DFT results

[DD-RSH-CAM] GaZn2O2N (Cmc21, no. 36), Si_Ga defect: transition level above valence band (+1/0) = 3.50 eV, transition level below conduction band (+1/0) = 0.03 eV
[r2SCAN with HSE06 band edges] Pr2O2Te (I4/mmm), O vacancy (remark: further charges may be stable; 4f levels left out): transition level above valence band (+2/+1) = 0.73 eV, transition level below conduction band (+2/+1) = 1.63 eV, transition level above valence band (+1/0) = 1.72 eV, transition level below conduction band (+1/0) = 0.64 eV
[DD-RSH-CAM] CaBi6V4O20 (P-1), N on O's site, site 2i at 0.06 0.81 0.42: transition level above valence band (+3/+2) = 1.05 eV, transition level below conduction band (+3/+2) = 3.91 eV
[DD-RSH-CAM] SnBeAsP (I212121, no. 24), Li_Be defect: transition level above valence band (0/-1) = 0.03 eV, transition level below conduction band (0/-1) = 1.38 eV
[HSE06] Ba3W2O9 (barium tungsten oxide) (R-3c, no. 167), O_i defect: transition level above valence band (+2/+1) = 0.56 eV, transition level below conduction band (+2/+1) = 4.45 eV, transition level above valence band (+1/0) = 1.29 eV, transition level below conduction band (+1/0) = 3.72 eV, transition level above valence band (0/-2) = 3.14 eV, transition level below conduction band (0/-2) = 1.87 eV
[r2SCAN with HSE06 band edges] Li5AlO4 (lithium aluminum oxide) (Pbca, no. 61), H_i defect: transition level above valence band (+1/-1) = 4.12 eV, transition level below conduction band (+1/-1) = 2.50 eV
[HSE06] Ca4P6O19 (P-1, no. 2), Va_O defect, Wyckoff site 2i, x = 0.18, y = 0.97, z = 0.44 (remark: further charges may be stable): transition level above valence band (+2/+1) = 2.23 eV, transition level below conduction band (+2/+1) = 5.21 eV, transition level above valence band (+1/0) = 2.64 eV, transition level below conduction band (+1/0) = 4.80 eV
[HSE06] SmSeO3Cl (Pnma, no. 62), H_i defect (remark: 4f levels left out): transition level above valence band (+1/0) = 3.53 eV, transition level below conduction band (+1/0) = 2.51 eV, transition level above valence band (0/-1) = 3.90 eV, transition level below conduction band (0/-1) = 2.14 eV
[HSE06] melt-quenched amorphous HfSiO4, S_O defect, avg. over sites (remark: this method failed its lab check; a learned potential made the glass): transition level above valence band (+2/0) = 1.91 eV, transition level below conduction band (+2/0) = 4.03 eV
[HSE06] TiO2-II (Pbcn, no. 60), Cr_Ti defect: transition level above valence band (+2/+1) = 0.90 eV, transition level below conduction band (+2/+1) = 3.29 eV, transition level above valence band (+1/0) = 1.15 eV, transition level below conduction band (+1/0) = 3.05 eV, transition level above valence band (0/-1) = 1.54 eV, transition level below conduction band (0/-1) = 2.66 eV
[r2SCAN with HSE06 band edges] MgSiP2 (Pna21, no. 33), O_P defect, 4a position with (x, y, z) = (0.05, 0.61, 0.36): transition level above valence band (+1/0) = 1.14 eV, transition level below conduction band (+1/0) = 1.40 eV, transition level above valence band (0/-1) = 1.45 eV, transition level below conduction band (0/-1) = 1.09 eV
[r2SCAN with HSE06 band edges] MgSiO3 (Pbca, no. 61), Si_Mg defect, Wyckoff site 8c, atomic coordinates 0.14, 0.12, 0.15 (remark: further charges may be stable): transition level above valence band (+2/0) = 4.89 eV, transition level below conduction band (+2/0) = 1.88 eV
[r2SCAN with HSE06 band edges] Ba3Y2O6 (barium yttrium oxide) (I4/mmm, no. 139), Va_Ba defect, atomic position 4e: 0, 0, 0.18 (remark: further charges may be stable): transition level above valence band (-1/-2) = 0.72 eV, transition level below conduction band (-1/-2) = 3.27 eV
[DD-RSH-CAM] pyrochlore In2Ge2O7, Sb_Ge defect (remark: further charges may be stable): transition level above valence band (+1/0) = 4.15 eV, transition level below conduction band (+1/0) = 0.00 eV
[r2SCAN+rVV10 with HSE06 band edges] MgHgSe2 (magnesium mercury selenide) (P3m1, no. 156), Va_Mg defect: transition level above valence band (+2/-1) = 0.39 eV, transition level below conduction band (+2/-1) = 0.76 eV, transition level above valence band (-1/-2) = 0.63 eV, transition level below conduction band (-1/-2) = 0.51 eV
[HSE06] Ga8SbAs7 (F-43m, no. 216), Sb_i defect: transition level above valence band (+1/0) = 0.14 eV, transition level below conduction band (+1/0) = 0.77 eV
[r2SCAN+rVV10 with HSE06 band edges] Hg2BeTe3 (Cmc21), Hg on Te's site, site 4a at 0 0.37 0.84 (remark: further charges may be stable): transition level above valence band (+2/0) = 0.40 eV, transition level below conduction band (+2/0) = 0.82 eV, transition level above valence band (0/-2) = 0.94 eV, transition level below conduction band (0/-2) = 0.28 eV
[HSE06] MgHg3Se4 (magnesium mercury selenide) (P-43m, no. 215), Li_Hg defect (remark: further charges may be stable): transition level above valence band (+1/-1) = 0.18 eV, transition level below conduction band (+1/-1) = 0.59 eV
[r2SCAN+rVV10 with HSE06 band edges] Bi2Se3 (bismuth selenide) (C2/m, no. 12), Se_i defect (remark: further charges may be stable): transition level above valence band (0/-2) = 0.62 eV, transition level below conduction band (0/-2) = 0.22 eV
[r2SCAN with HSE06 band edges] SnZnCu2Se3S (P1, no. 1), H_i defect: transition level above valence band (+1/0) = 0.90 eV, transition level below conduction band (+1/0) = 0.01 eV, transition level above valence band (0/-1) = 0.91 eV, transition level below conduction band (0/-1) = 0.00 eV
[HSE06] CaMgGe (calcium magnesium germanide) (Pnma, no. 62), Mg_i defect (remark: further charges may be stable): transition level above valence band (+2/+1) = 0.24 eV, transition level below conduction band (+2/+1) = 0.05 eV, transition level above valence band (+1/0) = 0.28 eV, transition level below conduction band (+1/0) = 0.01 eV
[r2SCAN with HSE06 band edges] beta-SiC, Sr_Si defect: transition level above valence band (+2/+1) = 0.65 eV, transition level above valence band (+1/0) = 1.18 eV, transition level below conduction band (+1/0) = 1.05 eV, transition level above valence band (0/-1) = 1.69 eV, transition level below conduction band (0/-1) = 0.54 eV
[DD-RSH-CAM] SrAl2Se4 (strontium aluminum selenide) (Cccm, no. 66), Si_Al defect (remark: further charges may be stable): transition level above valence band (+1/-1) = 3.33 eV, transition level below conduction band (+1/-1) = 1.44 eV, transition level above valence band (-1/-3) = 4.19 eV, transition level below conduction band (-1/-3) = 0.58 eV
[r²SCAN] monoclinic HfO2, Lu_Hf–Si_Hf center (remark: some electrons of Lu_Hf–Si_Hf(-2) may be the host's own): transition level above valence band (-1/-2) = 4.14 eV
[HSE06] GaInCuAgTe4 (I-4, no. 82), Va_Ag defect: transition level above valence band (0/-1) = 0.03 eV, transition level below conduction band (0/-1) = 1.08 eV
[HSE06] CaLi2GeO4 (I-42m, no. 121), H_i defect: transition level above valence band (+1/-1) = 4.42 eV, transition level below conduction band (+1/-1) = 1.75 eV
[HSE06] LaZn3As3 (lanthanum zinc arsenide) (Pnma, no. 62), O_As defect, Wyckoff site 4c, atomic coordinates 0.41, 0.25, 0.38: transition level above valence band (+1/0) = 0.44 eV, transition level below conduction band (+1/0) = 0.00 eV
[DD-RSH-CAM] CaP4O11 (Cmce, no. 64), Li_Ca defect (remark: further charges may be stable): transition level above valence band (0/-1) = 3.71 eV, transition level below conduction band (0/-1) = 7.12 eV
[r²SCAN] InGaZnO4 (indium gallium zinc oxide) (P2/m, no. 10), O_i–O_i center, ordered alloy (remark: O_i–O_i(-4) may not be converged; at or just beyond a band edge in HSE06): transition level above valence band (-2/-4) = 2.00 eV
[r2SCAN with HSE06 band edges] LiTa3O8 (lithium tantalum oxide) (C2/c, no. 15), Ce_Li defect (remark: further charges may be stable): transition level above valence band (+3/+2) = 2.90 eV, transition level below conduction band (+3/+2) = 2.04 eV
[HSE06] Sr3CoC3N3 (P63/m, no. 176), Va_Co defect (remark: further charges may be stable): transition level above valence band (+3/+1) = 0.09 eV, transition level below conduction band (+3/+1) = 1.60 eV
[DD-RSH-CAM] KCaF3 (potassium calcium fluoride) (Pnma, no. 62), Nd_Ca defect (remark: 4f levels left out): transition level above valence band (+1/0) = 11.39 eV, transition level below conduction band (+1/0) = 1.93 eV, transition level above valence band (0/-1) = 11.98 eV, transition level below conduction band (0/-1) = 1.34 eV